| Compound | Symmetry | Theory | Result |
|---|---|---|---|
| WSe<sub>4</sub> | P4/mcc | MACE-MPA-0 (machine-learned potential) | cell volume (10 atoms) 225.1 Å³; volume per atom 22.51 Å³ |
| AgInS<sub>2</sub> (silver indium sulfide) | R3m | r2SCAN | cell volume (hexagonal axes, 12 atoms) 298.0 Å³; volume per atom 24.83 Å³ |
| purple plague (AuAl<sub>2</sub>) | Fm-3m | r2SCAN | cell volume (Z = 4) 216.6 Å³ |
| Ti2TaBi | P4/mmm | HSE12s | cell volume 74.14 Å³; number of atoms in the cell 4 |
| Co<sub>4</sub>TlGaO<sub>7</sub> | P6<sub>3</sub>/mmc | PBE+U | cell volume (Z = 2) 326.8 Å³ |
| CdSnO<sub>2</sub> | I4mm | SevenNet-0+D3(BJ) (machine-learned potential) | cell volume 143.6 Å³; number of atoms in the cell 8 |
| Al<sub>3</sub>TaO<sub>7</sub> | Cmmm | MACE-MPA-0+D3(BJ) (machine-learned potential) | cell volume (22 atoms) 231.7 Å³ |
| Th<sub>2</sub>C<sub>2</sub>Te | C2/c | r2SCAN | cell volume 438.6 Å³; number of formula units Z 4 |
| Cu<sub>4</sub>Bi<sub>2</sub>O | P1 | r²SCAN+rVV10 | cell volume (77 atoms) 1334 Å³; volume per atom 17.33 Å³ |
| Mn<sub>2</sub>IrPtSn<sub>2</sub> | P-4m2 | TM | cell volume 114.3 Å³; number of atoms in the cell 6 |
| Sr<sub>2</sub>PdO<sub>3</sub> | Immm | MACE-MPA-0 (machine-learned potential) | cell volume 187.5 Å³; number of atoms in the cell 12 |
| CuAl<sub>5</sub> | P-3m1 | r2SCAN | cell volume 90.66 Å³; number of formula units Z 1; volume per atom 15.11 Å³ |
| In5AlAs6 | P3m1 | PBEsol | cell volume 327.3 Å³; number of atoms in the cell 12 |
| Cs<sub>4</sub>Te<sub>2</sub>Se<sub>3</sub>S | Pc | r²SCAN+rVV10 | cell volume 755.4 Å³; number of atoms in the cell 20 |
| marshite (copper iodide) | - | r²SCAN-L | cell volume 221.5 Å³; number of formula units Z 4; volume per atom 27.69 Å³ |
| fluorite cerium dioxide | - | r2SCAN | cell volume 160.8 Å³; number of atoms in the cell 12; volume per atom 13.40 Å³ |
| CaCdSi | P6<sub>3</sub>/mmc | r2SCAN | cell volume (Z = 2) 141.0 Å³; volume per atom 23.50 Å³ |
| rhombohedral LiZnVO4 | #146 | r²SCAN+U | cell volume (hexagonal axes) 1633 Å³; number of atoms in the cell 126 |
| CsCuMgTe<sub>2</sub> | P2/m | r²SCAN+rVV10 | cell volume 310.2 Å³; number of formula units Z 2 |
| AgCu2BiSe4 | I-42m | r²SCAN+D4 | cell volume (16 atoms) 393.6 Å³; volume per atom 24.60 Å³ |
| TaNb<sub>4</sub>Pb | Pmmn | r2SCAN | cell volume 249.4 Å³; number of formula units Z 2; volume per atom 20.78 Å³ |
| Mg<sub>10</sub>TiSnO<sub>8</sub>(BO<sub>3</sub>)<sub>4</sub> | C2/m | r2SCAN | cell volume (144 atoms) 1391 Å³ |
| Ga<sub>2</sub>SnTe | I-42d | GAM | cell volume (Z = 4) 539.7 Å³ |
| Ti<sub>2</sub>MoIr<sub>3</sub>Ga<sub>3</sub> | R-3c | PBE | cell volume (hexagonal axes) 805.7 Å³; number of formula units Z 6; volume per atom 14.92 Å³ |
| SrNiO3 | Pnma | r2SCAN | cell volume (Z = 4) 240.8 Å³ |
| CuGa<sub>2</sub>Al<sub>3</sub>O<sub>8</sub> | Cm | PBE | cell volume (28 atoms) 312.7 Å³ |
| Mg<sub>2</sub>PbSiP<sub>4</sub> | I-4 | PET-OMat-S+D3(BJ) (machine-learned potential) | cell volume 370.4 Å³; number of atoms in the cell 16 |
| AgFeSe<sub>2</sub> | Pmc2<sub>1</sub> | r2SCAN | cell volume 192.1 Å³; number of atoms in the cell 8 |
| BaMnPb<sub>2</sub> | I4/mmm | LDA | cell volume 476.4 Å³; number of formula units Z 4 |
| Sr<sub>2</sub>RhO<sub>4</sub> (distrontium rhodate) | I4/mmm | PBEsol | cell volume 188.1 Å³; number of formula units Z 2 |
| α-GeSe | Pnma | r²SCAN+rVV10 | cell volume 186.4 Å³; number of atoms in the cell 8 |
| K<sub>2</sub>O<sub>2</sub> (potassium peroxide) | Immm | r²SCAN+rVV10 | cell volume 148.2 Å³; number of atoms in the cell 8; volume per atom 18.53 Å³ |